1. SnGe2WO8 in #35: PBEsol unit cell volume (24 atoms) 260.0 Å³, volume per atom 10.83 Å³
2. YSc3S6 in #8: HSE06+D3(BJ) unit cell volume (Z = 2) 426.1 Å³
3. Tl3AsS3 in R3c: r2SCAN+rVV10 unit cell volume (hexagonal axes, Z = 6) 1163 Å³
4. permingeatite (Cu3SbSe4): r2SCAN unit cell volume (Z = 2) 362.7 Å³
5. KAgTe in #194: r2SCAN+rVV10 unit cell volume 184.1 Å³, number of formula units Z 2
6. RbCuMgCl6 in C2: r2SCAN+rVV10 unit cell volume 490.3 Å³, number of formula units Z 2
7. ScIrAl in P-62m: r2SCAN unit cell volume (9 atoms) 153.6 Å³, volume per atom 17.07 Å³
8. Na2SiS3 in #36: r2SCAN+rVV10 unit cell volume (Z = 4) 563.3 Å³, volume per atom 23.47 Å³
9. BiNi3O6 in #63: r2SCAN+rVV10 unit cell volume (Z = 4) 474.4 Å³
10. ordered PbZr0.5Ti0.5O3 in #99: SevenNet-l3i5+D3(BJ) (machine-learned potential) unit cell volume (10 atoms) 139.1 Å³
11. SnGeS3 in P21/c: PBE unit cell volume (Z = 4) 566.0 Å³
12. RuPd2Pt3Si3 in #38: r2SCAN unit cell volume 260.3 Å³, number of formula units Z 2